At the r2SCAN level, a dilute Ba solute in Cu3Al (Pmmn) (remark: it replaces Al; with a chemical potential of -0.69 eV for the replaced atom) shows a heat of solution from its element of 3.96 eV.